Simulation summary

La2Cu4SnGe3 (P-4m2, #115); DFT (r2SCAN) (remark: metallic, and in good metals electrons carry most of the heat); K/G: 2.15; compressional wave velocity: 4.52 km/s; shear wave velocity: 2.42 km/s; mean sound speed: 2.71 km/s; characteristic Debye temperature Θ: 303 K; κ_ph,min: 0.73 W m⁻¹ K⁻¹
Ti2CoPt (P2/m, #10); DFT (r2SCAN) (remark: metallic, and in good metals electrons carry most of the heat); K/G: 2.74; compressional wave velocity: 5.01 km/s; shear wave velocity: 2.48 km/s; mean sound speed: 2.78 km/s; characteristic Debye temperature Θ: 340 K; κ_ph,min: 0.94 W m⁻¹ K⁻¹
HfNbAs (Pnma, #62); DFT (r2SCAN) (remark: metallic, and in good metals electrons carry most of the heat); K/G: 1.85; compressional wave velocity: 5.26 km/s; shear wave velocity: 2.94 km/s; mean sound speed: 3.28 km/s; characteristic Debye temperature Θ: 373 K; κ_ph,min: 0.91 W m⁻¹ K⁻¹
ErV2Ga4 (I4/mmm, #139); DFT (r2SCAN) (remark: metallic, and in good metals electrons carry most of the heat); K/G: 1.40; compressional wave velocity: 5.06 km/s; shear wave velocity: 3.06 km/s; mean sound speed: 3.38 km/s; characteristic Debye temperature Θ: 397 K; κ_ph,min: 0.97 W m⁻¹ K⁻¹
Ag2SnSe3 (Cmc2_1, #36); r2SCAN+rVV10; K/G: 4.74; compressional wave velocity: 3.30 km/s; shear wave velocity: 1.34 km/s; mean sound speed: 1.52 km/s; characteristic Debye temperature Θ: 150 K; κ_ph,min: 0.37 W m⁻¹ K⁻¹
Zr3TiAs4 (P3m1, #156); DFT (r2SCAN) (remark: metallic, and in good metals electrons carry most of the heat); K/G: 1.74; compressional wave velocity: 5.82 km/s; shear wave velocity: 3.32 km/s; mean sound speed: 3.69 km/s; characteristic Debye temperature Θ: 407 K; κ_ph,min: 0.95 W m⁻¹ K⁻¹
Cs2VF6 (Immm, #71); r2SCAN+U; K/G: 3.60; compressional wave velocity: 2.50 km/s; shear wave velocity: 1.12 km/s; mean sound speed: 1.27 km/s; characteristic Debye temperature Θ: 139 K; κ_ph,min: 0.36 W m⁻¹ K⁻¹
Sr6CuBi2 (P-62m); r2SCAN+rVV10 (remark: metallic, and in good metals electrons carry most of the heat); K/G: 1.59; compressional wave velocity: 3.16 km/s; shear wave velocity: 1.85 km/s; mean sound speed: 2.05 km/s; characteristic Debye temperature Θ: 183 K; κ_ph,min: 0.34 W m⁻¹ K⁻¹
BaHfSb2 (R-3m, #166); r2SCAN+rVV10 (remark: metallic, and in good metals electrons carry most of the heat); K/G: 1.82; compressional wave velocity: 3.64 km/s; shear wave velocity: 2.05 km/s; mean sound speed: 2.28 km/s; characteristic Debye temperature Θ: 215 K; κ_ph,min: 0.43 W m⁻¹ K⁻¹
Y2Cu2SnGe (P3m1, #156); DFT (r2SCAN) (remark: metallic, and in good metals electrons carry most of the heat); K/G: 1.57; compressional wave velocity: 4.93 km/s; shear wave velocity: 2.89 km/s; mean sound speed: 3.21 km/s; characteristic Debye temperature Θ: 351 K; κ_ph,min: 0.81 W m⁻¹ K⁻¹
Gd3TaO7 (C2221); DFT (r2SCAN); K/G: 1.75; compressional wave velocity: 5.50 km/s; shear wave velocity: 3.13 km/s; mean sound speed: 3.48 km/s; characteristic Debye temperature Θ: 432 K; κ_ph,min: 1.1 W m⁻¹ K⁻¹
LiZrCoSn (F-43m, #216); DFT (r2SCAN); K/G: 1.57; compressional wave velocity: 5.61 km/s; shear wave velocity: 3.30 km/s; mean sound speed: 3.65 km/s; characteristic Debye temperature Θ: 438 K; κ_ph,min: 1.1 W m⁻¹ K⁻¹
CaY2Zn9 (R-3m, #166); DFT (r2SCAN) (remark: metallic, and in good metals electrons carry most of the heat); K/G: 1.81; compressional wave velocity: 4.56 km/s; shear wave velocity: 2.58 km/s; mean sound speed: 2.86 km/s; characteristic Debye temperature Θ: 325 K; κ_ph,min: 0.79 W m⁻¹ K⁻¹
Ba2Sc2O5 (Ima2, #46); DFT (r2SCAN); K/G: 2.13; compressional wave velocity: 5.90 km/s; shear wave velocity: 3.17 km/s; mean sound speed: 3.54 km/s; characteristic Debye temperature Θ: 416 K; κ_ph,min: 1.1 W m⁻¹ K⁻¹
NbPdGe (Pnma, #62); DFT (r2SCAN) (remark: metallic, and in good metals electrons carry most of the heat); K/G: 2.86; compressional wave velocity: 5.39 km/s; shear wave velocity: 2.63 km/s; mean sound speed: 2.96 km/s; characteristic Debye temperature Θ: 351 K; κ_ph,min: 0.94 W m⁻¹ K⁻¹
Rb3Pr3P4S16 (P-1, #2); r2SCAN+rVV10; K/G: 1.93; compressional wave velocity: 3.30 km/s; shear wave velocity: 1.83 km/s; mean sound speed: 2.04 km/s; characteristic Debye temperature Θ: 203 K; κ_ph,min: 0.43 W m⁻¹ K⁻¹
CuHfTiS4 (Imma, #74); DFT (r2SCAN); K/G: 2.32; compressional wave velocity: 5.19 km/s; shear wave velocity: 2.72 km/s; mean sound speed: 3.04 km/s; characteristic Debye temperature Θ: 340 K; κ_ph,min: 0.83 W m⁻¹ K⁻¹
Ag4AuIn (Cmmm, #65); DFT (r2SCAN) (remark: metallic, and in good metals electrons carry most of the heat); K/G: 3.96; compressional wave velocity: 3.47 km/s; shear wave velocity: 1.51 km/s; mean sound speed: 1.70 km/s; characteristic Debye temperature Θ: 193 K; κ_ph,min: 0.52 W m⁻¹ K⁻¹
Ir2S3 (Pbcn); DFT (r2SCAN); K/G: 1.79; compressional wave velocity: 5.74 km/s; shear wave velocity: 3.25 km/s; mean sound speed: 3.61 km/s; characteristic Debye temperature Θ: 429 K; κ_ph,min: 1.1 W m⁻¹ K⁻¹
BaSr2CaNi (P4/mmm, #123); DFT (r2SCAN) (remark: metallic, and in good metals electrons carry most of the heat); K/G: 1.76; compressional wave velocity: 3.20 km/s; shear wave velocity: 1.82 km/s; mean sound speed: 2.02 km/s; characteristic Debye temperature Θ: 173 K; κ_ph,min: 0.31 W m⁻¹ K⁻¹
AgAl2Te4 (P-42m, #111); r2SCAN+rVV10 (remark: metallic, and in good metals electrons carry most of the heat); K/G: 2.89; compressional wave velocity: 3.16 km/s; shear wave velocity: 1.53 km/s; mean sound speed: 1.72 km/s; characteristic Debye temperature Θ: 163 K; κ_ph,min: 0.35 W m⁻¹ K⁻¹
Ba3CaIr2O9 (P-3m1); DFT (r2SCAN) (remark: metallic, and in good metals electrons carry most of the heat); K/G: 1.83; compressional wave velocity: 5.63 km/s; shear wave velocity: 3.16 km/s; mean sound speed: 3.52 km/s; characteristic Debye temperature Θ: 434 K; κ_ph,min: 1.1 W m⁻¹ K⁻¹
SrNiGa4 (Cmcm); DFT (r2SCAN) (remark: metallic, and in good metals electrons carry most of the heat); K/G: 1.50; compressional wave velocity: 4.45 km/s; shear wave velocity: 2.64 km/s; mean sound speed: 2.92 km/s; characteristic Debye temperature Θ: 330 K; κ_ph,min: 0.78 W m⁻¹ K⁻¹
Nd2Mn3Sb4S12 (P-1, #2); DFT (r2SCAN); K/G: 1.67; compressional wave velocity: 4.04 km/s; shear wave velocity: 2.33 km/s; mean sound speed: 2.58 km/s; characteristic Debye temperature Θ: 273 K; κ_ph,min: 0.61 W m⁻¹ K⁻¹
Sr4CaAl9 (R-3m, #166); DFT (r2SCAN) (remark: metallic, and in good metals electrons carry most of the heat); K/G: 1.38; compressional wave velocity: 5.49 km/s; shear wave velocity: 3.33 km/s; mean sound speed: 3.68 km/s; characteristic Debye temperature Θ: 375 K; κ_ph,min: 0.79 W m⁻¹ K⁻¹
Sr2AgSi2 (C2/m, #12); DFT (r2SCAN) (remark: metallic, and in good metals electrons carry most of the heat); K/G: 1.64; compressional wave velocity: 4.35 km/s; shear wave velocity: 2.53 km/s; mean sound speed: 2.80 km/s; characteristic Debye temperature Θ: 281 K; κ_ph,min: 0.59 W m⁻¹ K⁻¹
C24H22O4 (P-1); r2SCAN+rVV10; K/G: 2.57; compressional wave velocity: 3.97 km/s; shear wave velocity: 2.01 km/s; mean sound speed: 2.25 km/s; characteristic Debye temperature Θ: 326 K; κ_ph,min: 1.1 W m⁻¹ K⁻¹
CaScNi2Ge2 (P-3m1, #164); DFT (r2SCAN) (remark: metallic, and in good metals electrons carry most of the heat); K/G: 1.68; compressional wave velocity: 5.36 km/s; shear wave velocity: 3.09 km/s; mean sound speed: 3.43 km/s; characteristic Debye temperature Θ: 394 K; κ_ph,min: 0.96 W m⁻¹ K⁻¹
PtCu2Zn4 (I4/mmm, #139); DFT (r2SCAN) (remark: metallic, and in good metals electrons carry most of the heat); K/G: 2.56; compressional wave velocity: 4.57 km/s; shear wave velocity: 2.31 km/s; mean sound speed: 2.59 km/s; characteristic Debye temperature Θ: 317 K; κ_ph,min: 0.86 W m⁻¹ K⁻¹
HfCoCuAl (P-3m1, #164); DFT (r2SCAN) (remark: metallic, and in good metals electrons carry most of the heat); K/G: 1.80; compressional wave velocity: 5.14 km/s; shear wave velocity: 2.91 km/s; mean sound speed: 3.23 km/s; characteristic Debye temperature Θ: 393 K; κ_ph,min: 1.0 W m⁻¹ K⁻¹
Mn4FeC2 (C2); DFT (r2SCAN) (remark: metallic, and in good metals electrons carry most of the heat); K/G: 1.59; compressional wave velocity: 5.86 km/s; shear wave velocity: 3.43 km/s; mean sound speed: 3.80 km/s; characteristic Debye temperature Θ: 522 K; κ_ph,min: 1.5 W m⁻¹ K⁻¹
Ba2La2Si4O13 (P-1, #2); DFT (r2SCAN); K/G: 2.32; compressional wave velocity: 5.48 km/s; shear wave velocity: 2.87 km/s; mean sound speed: 3.21 km/s; characteristic Debye temperature Θ: 395 K; κ_ph,min: 1.1 W m⁻¹ K⁻¹